Calculated properties

S2 Ti1 [P63/mmc, no. 194] by hybrid DFT (HSE06) => ε_∞ 10.5, optical refractive index 3.24, birefringence Δn 1.462, sub-gap reflectivity R 0.279, electronic contribution to the polarizability 11.5 Å³ per formula unit [lab value: S2 Ti1 (P-3m1): electronic permittivity 13.7 (in the basal plane, infrared reflectivity), refractive index 3.79 (at 589 nm, only one index listed)]
F-43m GaAs (110)/P-4m2 Ga2AsP (100) [zincblende (110)] by r2SCAN+rVV10 (remark: not checked against measurements) => E_v(film) - E_v(substrate) 0.19 eV, E_c(film) - E_c(substrate) -0.27 eV
Ir1 Sn6 Y2 [Cmmm, no. 65] by DFT (r2SCAN) => density of states at the Fermi level with spin-orbit coupling 0.39 per eV per atom
Ir3 Pd1 Se8 [C2/m, no. 12] by r2SCAN+rVV10 => electronic density of states at the Fermi level N(E_F) 0.44 per eV per atom
Ag1 F4 Y1 [I41/amd, no. 141] by r2SCAN shifted to the HSE06 gap => direct absorption onset at α = 1 μm⁻¹ 5.76 eV, theoretical absorption onset energy minus bandgap 1.09 eV, direct absorption onset at α = 10 μm⁻¹ 7.34 eV, direct contribution to the absorption coefficient at 589 nm 0.00 per μm, limiting efficiency of a 0.5-micrometre-thick solar cell based on the direct absorption spectrum 0.0 %
Mn4 Mo1 V3 [Pmmm, no. 47] by DFT (r2SCAN) => imaginary part of the dielectric constant due to interband transitions at 0.5 eV 50, imaginary part of the dielectric constant due to interband transitions at 0.75 eV 33, imaginary part of the dielectric constant due to interband transitions at 1 eV 22, imaginary part of the dielectric constant due to interband transitions at 1.25 eV 22, imaginary part of the dielectric constant due to interband transitions at 1.5 eV 24, imaginary part of the dielectric constant due to interband transitions at 2 eV 18
CrBe2 [P63/mmc] by DFT (r2SCAN) => ω_max 797 cm-1, average phonon frequency 444 cm-1, θ_D (from mean phonon frequency) 852 K, max. phononic bandgap width 73 cm-1, phonon zero-point energy E_ZP 82.6 meV atom⁻¹, isochoric specific heat capacity (298 K) 0.731 kJ/(kg K)
La8 O1 P3 Te4 [R-3m, no. 166] by r2SCAN+rVV10 => density of states at the Fermi level with spin-orbit coupling 0.43 per eV per atom
Ge13 P1 Pt1 Si17 [P1, no. 1] by DFT (r2SCAN) => theoretical band gap in the presence of spin-orbit coupling 0.00 eV
Cs1 Mg1 P1 [P4/nmm, no. 129] by DFT (r2SCAN) => lowest optical phonon frequency at Γ (imaginary shown as negative) 59.50 cm-1, average κ_L at 300 K 3.378 W/m-K, basal-plane (⊥ c) lattice thermal conductivity at T = 300 K 4.540 W/m-K, orientation-averaged phonon thermal conductivity at 300 K for isotopically pure material 3.413 W/m-K
Ga2 Pt3 Sr1 [P6/mmm, no. 191], neutral missing gallium atom (VGa), supercell size: 36 atoms, reference: pure elements by DFT (r2SCAN) => defect formation energy 1.96 eV
C22H14 [P21, no. 4], carbon-site aluminum (AlC), 2a position with (x, y, z) = (0.45, 0.62, 0.85) by r2SCAN+rVV10 with HSE06 band edges => zero-phonon line energy E_ZPL for capture of a hole by the defect with charge -1 1.96 eV, Franck–Condon shift for hole capture at charge -1 0.12 eV, mean phonon energy ħω for hole capture at q = -1 104 meV, classical barrier for nonradiative hole capture in charge state -1 7.35 eV, E_em (radiative h⁺ capture, initial charge -1) 1.84 eV, 300 K emission peak width (FWHM) for capture of a VBM hole by the -1 charge state 0.26 eV
Sr2MgZrS5 [Cmc21] by DFT (r2SCAN) => electron Fröhlich coupling constant 2.73, electron polaron stabilization energy 90 meV, effective mass of the electron polaron 1.6 mₑ, Fröhlich electron-phonon coupling parameter for holes 2.75, hole polaron stabilization energy 92 meV, polaron effective mass m_p* (holes) 1.6 mₑ
ordered CdTe0.5Se0.5 [I-42d, no. 122], missing cadmium atom (VCd), Δμ at the growth limit of lowest defect ΔH_f by r2SCAN+rVV10 with HSE06 band edges => defect formation energy at the valence band maximum (q = +3) 1.79 eV, defect formation energy at the valence band maximum (q = +2) 1.51 eV, defect formation energy at the valence band maximum (q = +1) 2.41 eV, defect formation energy at the valence band maximum (q = 0) 1.87 eV, defect formation energy at the valence band maximum (q = -1) 2.49 eV, defect formation energy at the valence band maximum (q = -2) 3.14 eV
Au1 N1 Ti3 [Pm-3m, no. 221], (001)-plane biaxial strain: +1% by PET-OMat-S (machine-learned potential) => lowest optical phonon frequency at Γ (imaginary shown as negative) 120.7 cm-1
NaSbF4 [P21/c] by r2SCAN+rVV10 => closest Sb–F contact distance 1.97 angstrom, closest Na–F contact distance 2.24 angstrom